Formula & Space group & System & Functional & Zero phonon line (electron capture at charge 0) [eV] & Relaxation energy (electron capture at charge 0) [eV] \\
\hline
Ga2TeS2 & I41md & F on S's site & r2SCAN+rVV10 with HSE06 band edges & 1.86 & 1.34 \\